Simulation summary

## trigonal Ru3P2 [P-3m1]
MS0 results
volume of the conventional unit cell (5 atoms): 67.98 Å³
volume per atom: 13.60 Å³

## monoclinic Ba3SrCu4O8 [Cm]
DFT-r2SCAN results
cell volume: 511.3 Å³
number of formula units Z: 2

## orthorhombic Y4BSeS2 [Cmmm]
HSEsol results
unit cell volume (16 atoms): 333.9 Å³

## monoclinic Al4SiO8 [P21/c]
DFT-HSE06 results
cell volume: 215.0 Å³
number of atoms in the cell: 26

## tetragonal SrMg2InGe [I4mm]
r2SCAN+SOC results
volume of the conventional unit cell: 254.8 Å³
number of formula units Z: 2

## orthorhombic SrAu2GaSn [Imm2]
DFT-PBEsol results
cell volume: 224.6 Å³
number of atoms in the cell: 10

## face-centered cubic titanium
PW91 results
conventional cell volume: 69.52 Å³
number of atoms in the cell: 4
volume per atom: 17.38 Å³

## alpha-V2O5 [Pmmn]
PBE+D3 results
unit cell volume: 181.2 Å³
number of atoms in the cell: 14